First-principles data

Calculations on Rb2Pt4SeS5 (Cm) with r²SCAN yield a cell volume V of 596.8 Å³ and a number of atoms in the cell of 24.

With r²SCAN, we obtain for Be4Cd2S3Se3 (P1, No. 1) a cell volume V of 226.7 Å³, a number of atoms in the cell of 12 and a volume per atom of 18.89 Å³.

With HSE06, we obtain for In2Ru (P4/mmm, No. 123) a cell volume V of 62.70 Å³ and a number of atoms in the cell of 3.

With PET-OMat-S (machine-learned potential), we obtain for AgCdCu (Cmcm, No. 63) a cell volume V (Z = 8) of 417.2 Å³.

With vdW-DF, we obtain for HfS4V (P-4m2, No. 115) a cell volume V of 119.2 Å³ and a number of formula units Z of 1.

Calculations on FeOsO4 (I41md) with HSE06 yield a cell volume V (Z = 4) of 253.9 Å³.

Calculations on C2H12F6N6Ti (C2/m, No. 12) with SevenNet-0+D3(BJ) (machine-learned potential) yield a cell volume V of 531.3 Å³ and a number of formula units Z of 2.

With r²SCAN, we obtain for Pt2CuAl (P4/mmm) a cell volume V (4 atoms) of 55.00 Å³ and a volume per atom of 13.75 Å³.

Calculations on Cs2Mn2O11V3 (Cm, No. 8) with r²SCAN+U yield a cell volume V (36 atoms) of 668.9 Å³.

With PBEsol+D3, we obtain for AgAlO2 (I-42d, No. 122) a cell volume V of 198.6 Å³ and a number of atoms in the cell of 16.

With PET-OMAD-S (machine-learned potential), we obtain for Cd4CuPd5 (P4/mmm, No. 123) a cell volume V (Z = 1) of 157.9 Å³.

With MACE-MPA-0 (machine-learned potential), we obtain for MgIrRuMnC (Pmmm) (remark: not the ground state) a cell volume V of 65.41 Å³ and a number of atoms in the cell of 5.